Calculated properties

* Sn<sub>2</sub>AsSe (No. 166): GGA-PBEsol magnetic moment 0.0 μB per atom
* Pt<sub>2</sub>Lu (No. 74): r²SCAN magnetic moment 0.0 μB per atom
* YLi<sub>3</sub>F<sub>6</sub> (No. 146): r²SCAN magnetic moment 0.0 μB per atom
* LuCuGeSe4 (Imma): r²SCAN+rVV10 magnetic moment 0.0 μB per atom
* InPaO4 (P2/c): r²SCAN+rVV10 magnetic moment 0.0 μB per atom
* CuAgS (No. 63): HSE magnetic moment 0.0 μB per atom
* Os<sub>3</sub>TiZr<sub>3</sub>Si<sub>2</sub> (No. 189): r²SCAN magnetic moment 0.0 μB per atom
* Na2Bi (P6/mmm): r²SCAN magnetic moment 0.0 μB per atom
* Gd2Mg3Ru (P4/mmm): r²SCAN (remark: the magnetic order is undecided) magnetic moment 0.0 μB per atom
* SrTe2Cl (Cmcm): r²SCAN+rVV10 magnetic moment 0.0 μB per atom
* MoPoCl<sub>2</sub> (No. 8): r²SCAN+U+rVV10 magnetic moment 0.0 μB per atom
* AlPtLa (No. 11): r²SCAN magnetic moment 0.0 μB per atom
* NaBeN (P63/mmc): GGA-PBE magnetic moment 0.0 μB per atom
* NiYAs (No. 194): r²SCAN magnetic moment 0.0 μB per atom
* NaCoS2 (P-1): r²SCAN magnetic moment 0.0 μB per atom
* OsSrRbO<sub>4</sub> (No. 129): r²SCAN magnetic moment 0.0 μB per atom